Computed values

Q: What does HSE06+D3 give for CdI2-type SiS2 in P-3m1 (+6.75% shear strain between [0001] and [1-100])?
A: The calculated minimum direct band gap is 2.815 eV, the strain energy is 1.229 meV/atom and the τ is 0.268 GPa.

Task: estimate the HSE06 result for Sr5SSe4 in Immm (on the lattice of Ba5SSe4).
Answer: calculated minimum direct band gap 3.216 eV

Q: What does TASK give for InCdPS in R3m, no. 160?
A: The calculated minimum direct band gap is 1.998 eV.

Task: estimate the evGW0@r²SCAN result for AlIn3O6 in P-6m2, no. 187 (+0.8% uniaxial strain along [11-20]).
Answer: calculated minimum direct band gap 3.303 eV

Task: estimate the HSE06 result for cubic HfCs2Br6 (on the lattice of Cs2PoBr6).
Answer: calculated minimum direct band gap 4.397 eV

Task: estimate the LDA result for a free-standing 2D crystal of GaInSe2.
Answer: calculated minimum direct band gap 1.678 eV

Q: What does GW (G₀W₀@r²SCAN) give for RuVLiSi in F-43m, no. 216 (on the lattice of LiTaRuSi)?
A: The calculated minimum direct band gap is 1.307 eV.

Q: What does r²SCAN+SOC give for Li2BeCl4 in I-42m, no. 121 (on the lattice of BeLi2Br4)?
A: The calculated minimum direct band gap is 6.395 eV.

Task: estimate the r²SCANh result for Si3GeSn2 in I-4m2, no. 119 (+3% biaxial strain in the (001) plane).
Answer: calculated minimum direct band gap 0.426 eV

Task: estimate the r²SCAN result for Y3TaO7 in Cmcm (-3% biaxial strain in the (010) plane, other dimensions held).
Answer: calculated minimum direct band gap 3.906 eV

When unstrained CdS (sphalerite, F-43m) is measured, the band gap is 2.42 eV (298 K).
Q: What does DD-r²SCANH give for hawleyite (CdS) (+2.4% uniaxial strain along [111], other dimensions held)?
A: The calculated minimum direct band gap is 2.509 eV.

Q: What does TASK give for CdAgPO4 in I-4, no. 82?
A: The calculated minimum direct band gap is 3.258 eV.

Task: estimate the HSE06 result for BiCaO2Cl in Cmcm, no. 63 (on the lattice of PbBiO2Cl).
Answer: calculated minimum direct band gap 4.713 eV

Q: What does HSE06 give for the (010) surface plane of Ta2Mg2O7 in P-1, no. 2 (10.3 Å film)?
A: The calculated minimum direct band gap is 5.821 eV.

Q: What does HSEsol give for CdLiKSe2 in P3m1, no. 156 (on the lattice of KLiCdS2)?
A: The calculated minimum direct band gap is 2.272 eV.

Task: estimate the HSE06 result for MgSnPbSe3 in I4mm, no. 107.
Answer: calculated minimum direct band gap 0.840 eV and directional harmonic mean hole mass ⟨1/mh*⟩⁻¹ 0.207 mₑ

Q: What does M11-L give for Sr2Ca2AsBiO in I4mm (on the lattice of Sr2Ca2SbBiO)?
A: The calculated minimum direct band gap is 1.716 eV.

Q: What does evGW0@r²SCAN give for Ta2BaSe2S4 in Cm, no. 8 (at 1 GPa)?
A: The calculated minimum direct band gap is 2.152 eV.

Q: What does WC give for WScAcO6 in P312, no. 149?
A: The calculated minimum direct band gap is 3.391 eV.

Q: What does HSE06 give for Al5GaPAs5 in P3m1, no. 156 (+1.2% biaxial strain in the (0001) plane)?
A: The calculated minimum direct band gap is 1.977 eV.

Q: What does HSE06 give for Cd3GeS3Te in Amm2, no. 38 (on the lattice of Cd3SnS3Te)?
A: The calculated minimum direct band gap is 1.021 eV.

Q: What does PBEsol give for HgMgSe2 in R-3m, no. 166?
A: The calculated minimum direct band gap is 1.305 eV.

Task: estimate the r²SCANh result for AlLiTe2O8 in C2/m, no. 12 (on the lattice of LiAlSe2O8).
Answer: calculated minimum direct band gap 2.854 eV

Q: What does OFR2 give for Ge2Bi2S2Te3 in R3m, no. 160 (-0.8% biaxial strain in the (0001) plane)?
A: The calculated minimum direct band gap is 0.818 eV.